Calculated properties

According to r²SCAN, GaRhLa (space group Amm2) has a bulk resistivity at room temperature of 48.8 μΩ·cm.